DFT results

formula & symmetry & method & result \\
\hline
K$_{2}$LiVF$_{6}$ & No. 225 & r2SCAN+U & potassium electric field gradient (V$_{zz}$) 0.143 ×10²¹ V/m²; asymmetry parameter of the electric field gradient at K 0.00; absolute value of eQV_zz/h at the potassium nucleus 0.209 MHz; highest pure quadrupole resonance frequency of potassium 0.104 MHz; lithium electric field gradient (V$_{zz}$) 0.00 ×10²¹ V/m²; vanadium electric field gradient (V$_{zz}$) 8.51 ×10²¹ V/m² \\
PdGa$_{8}$ & No. 139 & r²SCAN & palladium electric field gradient (V$_{zz}$) -7.71 ×10²¹ V/m²; asymmetry parameter of the electric field gradient at Pd 0.00; absolute value of eQV_zz/h at the palladium nucleus 123 MHz; highest pure quadrupole resonance frequency of palladium 36.9 MHz \\
La2IrO6 & P21/c & r²SCAN & lanthanum electric field gradient (V$_{zz}$) -10.4 ×10²¹ V/m²; asymmetry parameter of the electric field gradient at La 0.39; absolute value of eQV_zz/h at the lanthanum nucleus 51.6 MHz; highest pure quadrupole resonance frequency of lanthanum 10.9 MHz \\
Ba$_{2}$CuO$_{3}$ & No. 71 & r²SCAN & barium electric field gradient (V$_{zz}$) -6.58 ×10²¹ V/m²; asymmetry parameter of the electric field gradient at Ba 0.27; absolute value of eQV_zz/h at the barium nucleus 37.6 MHz; highest pure quadrupole resonance frequency of barium 19.0 MHz; copper electric field gradient (V$_{zz}$) -3.88 ×10²¹ V/m²; asymmetry parameter of the electric field gradient at Cu 0.20 \\